DFT-PBEsol predicts that Na2MnS2 [Ibam] (remark: not the ground state) has a cell volume of 427.5 Å³, a number of atoms in the cell of 20 and a volume per atom of 21.37 Å³.